| formula | symmetry | system | functional | calculated smallest direct gap [eV] | experiment |
|---|---|---|---|---|---|
| Bi₂Te₃ | R-3m, No. 166 | (0001) biaxial strain, ε∥ = +2.4%, ε⊥ = 0 | HSE06@PBE | 0.498 | unstrained Bi2Te3 (R-3m): smallest direct gap 0.18 eV |